1. Co2AgCu3 (P3m1, no. 156): HSE (remark: doubtful: the cells may be in different spin or electronic states, so their differences needn't come from the stated change) density of states within about 0.4 eV of the Fermi level 0.357 states/eV per atom, spin polarisation near the Fermi level -35.61 %, largest spin moment on one atom 2.155 μB